Calculated properties

DFT (PBEsol) run on Li2CaCu2As2 (R-3m) finished: crystal density = 4.81 g cm⁻³, density of states at the Fermi level = 0.16 per eV per atom
r²SCAN+rVV10 run on calcium telluride (P63/mmc) finished: crystal density = 4.31 g cm⁻³, ΔE vs. competing phases = 42 meV/atom, crystal binding energy relative to isolated atoms = 4.24 eV per atom; vs lab value: CaTe (B1, Fm-3m): density 4.33 g/cm³; CaTe (Fm-3m): cohesive energy 662 kJ/mol (heats of formation)
DFT (PBEsol) run on TiMoCo6 (P-6m2) finished: crystal density = 9.370 g cm⁻³, mean nearest-neighbour distance = 2.438 Å, length of lattice vector a = 5.020 Å, lattice constant c = 4.039 Å, mean distance d_avg of the 12 nearest atoms from the Mo site = 2.512 Å
DFT (PBE) run on Cs2BaEuI6 (R3) finished: crystal density = 3.79 g cm⁻³, ΔE vs. competing phases = 24 meV/atom, crystal binding energy relative to isolated atoms = 2.97 eV per atom